{"formula": "rhombohedral ZnHfO3", "sg": "R3c", "xc": "HSE06+BSE", "refractive index at 589 nm with excitons": 2.094}
{"formula": "SnZnS2", "sg": "P63mc", "case": "on the lattice of SnZnSe2", "xc": "r2SCAN+rVV10", "hole mass (harmonic mean over directions) [m_e]": 0.715}
{"formula": "monoclinic AlTaO4", "sg": "C2/m", "case": "electron transport", "xc": "HSE06+SOC", "Seebeck coefficient at 900 K (doping 1e+18 per cm³) [μV/K]": -736, "Seebeck coefficient at 900 K (doping 1e+19 per cm³) [μV/K]": -538, "Seebeck coefficient at 900 K (doping 1e+20 per cm³) [μV/K]": -340, "Seebeck coefficient at 900 K (doping 1e+21 per cm³) [μV/K]": -150}
{"formula": "hexagonal CoNb2N3", "sg": "P-62m", "case": "double counting: following, bands: pbesol, kelvin: 600", "xc": "PBEsol+DMFT at 600 K, paramagnetic", "paramagnet's gap by DMFT [eV]": 0.0, "mass enhancement by DMFT": 2.00, "electronic heat capacity coefficient γ by DMFT, per formula unit [mJ/(mol K²)]": 14.4, "paramagnet's largest lasting local moment along one axis by DMFT [μB]": 0.70, "largest instantaneous local moment along one axis by DMFT [μB]": 1.62}
{"formula": "hexagonal YbPd2Al3", "sg": "P6/mmm", "xc": "DFT-r2SCAN", "field gradient Vzz (Pd) [×10²¹ V/m²]": 4.66, "field gradient's asymmetry (Pd)": 0.70, "quadrupole coupling size (Pd) [MHz]": 74.3, "highest NQR line (Pd) [MHz]": 20.7}
{"formula": "monoclinic KAu(SeO4)2", "sg": "C2/m", "xc": "DFT-r2SCAN", "distance to the next valence band [eV]": 0.41}
{"formula": "C-type Sc2O3", "case": "oxygen vacancy neighboring a hydrogen interstitial", "xc": "PBE0", "remark": "the atom fills the vacancy", "transition level above valence band (+3/+1) [eV]": 2.56, "transition level above valence band (+1/0) [eV]": 5.51, "transition level above valence band (0/-1) [eV]": 5.52}
{"formula": "trigonal Pd2SbTe3", "sg": "P-3m1", "xc": "DFT-r2SCAN", "energy of formation [eV per atom]": -0.31}
{"formula": "tetragonal Zr2FePtSb2", "sg": "I-42d", "xc": "DFT-r2SCAN", "electron mass (in the ab plane) [m_e]": 2.1, "electron mass (along c) [m_e]": 2.1}
{"formula": "trigonal Eu2O2S", "sg": "P-3m1", "xc": "DFT-PBEsol", "net moment [μB per atom]": 2.40}
{"formula": "RhSn", "sg": "P213", "case": "holes", "xc": "HSE06+SOC", "Seebeck coefficient at 900 K (doping 1e+18 per cm³) [μV/K]": 40, "Seebeck coefficient at 900 K (doping 1e+19 per cm³) [μV/K]": 41, "Seebeck coefficient at 900 K (doping 1e+20 per cm³) [μV/K]": 44, "Seebeck coefficient at 900 K (doping 1e+21 per cm³) [μV/K]": 60}
{"formula": "orthorhombic LaGd2Mg3Ir2Pt", "sg": "Amm2", "xc": "DFT-r2SCAN", "calculated band gap [eV]": 0.00}
{"formula": "cubic Gd3MgO", "sg": "Pm-3m", "xc": "DFT-r2SCAN", "bulk modulus [GPa]": 67}
{"formula": "triclinic C7H14Cl2N4O2Zn", "sg": "P-1", "xc": "r2SCAN+rVV10", "gap slope with pressure [meV/GPa]": -73.2, "calculated gap slope with log volume [eV]": 0.82, "calculated least direct gap slope with log volume [eV]": 0.87, "hydrostatic bulk modulus [GPa]": 11.2}
{"formula": "MnRhCuSn", "sg": "F-43m", "xc": "DFT-r2SCAN", "net moment [μB per atom]": 1.04}
{"formula": "wurtzite AlN", "sg": "P6_3mc", "case": "hydrogen interstitial neighboring a nitrogen interstitial", "xc": "DFT-HSE06", "remark": "H_i–N_i(-4) may not be converged", "net spin moment (charge -4) [μB]": 0}